DFT results

Mg5CoO6 (C2/m); r2SCAN+U; highest phonon frequency: 678 cm-1; highest longitudinal phonon frequency at gamma: 677 cm-1; mean phonon frequency: 383 cm-1; Debye temperature of the mean phonon frequency: 735 K; widest phonon gap: 0 cm-1; zero point energy: 71.3 meV/atom
Ga2In2N3Sb (R3m), at 8 gigapascals; LDA; volume: 15.7 Å³/atom
Ba3P2O(1 1 0) slab (Pbam), outermost layer 2 Ba, subsurface P, from the bulk band edges; HSE06; surface electron affinity: 0.89 eV
ScAuO2 (P63/mmc); r2SCAN; field gradient Vzz (Sc): 4.53 ×10²¹ V/m²; field gradient's asymmetry (Sc): 0.00; quadrupole coupling size (Sc): 24.1 MHz; highest NQR line (Sc): 5.16 MHz; field gradient Vzz (O): 7.58 ×10²¹ V/m²; field gradient's asymmetry (O): 0.00
skippenite (Bi2TeSe2), (0001) slab, outermost layer Se, subsurface Bi, from the bulk band edges; HSE06; surface electron affinity: 4.76 eV
ordered In0.75Al0.25N (Cm), N_Al defect; r2SCAN with HSE06 band edges; zero phonon line (hole capture at charge +1): 1.10 eV; relaxation energy (hole capture at charge +1): 0.51 eV; mean phonon energy (hole capture at charge +1): 66 meV; classical barrier to nonradiative capture (hole capture at charge +1): 0.17 eV; emission peak if radiative (hole capture at charge +1): 0.59 eV; emission width at 300 K (hole capture at charge +1): 0.47 eV
Pt2Rh3Ru4 (C2/m); r2SCAN; electrons per atom (filled shells, Ru 4d): 7.1; band centre from the Fermi level (filled shells, Ru 4d): -3.13 eV; electrons per atom (filled shells, Rh 4d): 8.1; band centre from the Fermi level (filled shells, Rh 4d): -3.19 eV; electrons per atom (filled shells, Pt 5d): 8.8; band centre from the Fermi level (filled shells, Pt 5d): -4.13 eV
MgZn2As2O8 (P21/c), H_i defect; r2SCAN with HSE06 band edges; zero phonon line (hole capture at charge -1): 3.46 eV; relaxation energy (hole capture at charge -1): 1.46 eV; mean phonon energy (hole capture at charge -1): 54 meV; lower bound on the Huang Rhys factor (hole capture at charge -1): 27.0; classical barrier to nonradiative capture (hole capture at charge -1): 0.69 eV; emission peak if radiative (hole capture at charge -1): 2.01 eV